Computed values

r²SCAN, from the optical spectrum run on Ruddlesden–Popper O10Sr4V3 finished: plasma energy of the free electrons = 2.49 eV